DFT results

Crystal & Symmetry & Functional & Result \\
\hline
GaIrV$_{2}$ & Immm, No. 71 & DFT (r2SCAN) & unit-cell volume 109.4 Å³; number of atoms in the cell 8 \\
CsNa2CuS2 & P4mm & DFT-PBEsol & unit-cell volume (Z = 1) 165.8 Å³; volume per atom 27.63 Å³ \\